Simulation summary

MnPaAsO [P4/nmm, no. 129] by r2SCAN meta-GGA => E_hull 0.0 meV per atom, atomization energy per atom 5.74 eV atom⁻¹, electronic DOS g(E_F) 0.70 per eV per atom, band-structure Sommerfeld coefficient γ_band 6.60 mJ/(mol K²), calculated density 9.72 g/cm3, SOC-corrected formation energy -1.928 eV atom⁻¹